YSc3C2Se2 (P3m1, #156) | DFT (PBEsol) | unit cell volume (8 atoms) 134.3 Å³